| compound | space group | functional | remark | result |
|---|---|---|---|---|
| CuZrF6 | I4/m | SevenNet-l3i5 (machine-learned potential) | doubtful: this method may have relaxed the cell to another structure than the given one | cell volume V 269.1 Å³; number of atoms in the cell 16; volume per atom 16.82 Å³ |
| KBaAs | P6₃/mmc | r2SCAN+rVV10 | - | cell volume V 196.5 Å³; number of atoms in the cell 6 |
| CsCaSbBr₆ | P312 | r2SCAN meta-GGA | - | unit cell volume 383.4 Å³; number of atoms in the cell 9 |
| spinel CoCr₂O₄ | Fd-3m | r2SCAN+U | - | cell volume V 582.4 Å³; number of atoms in the cell 56 |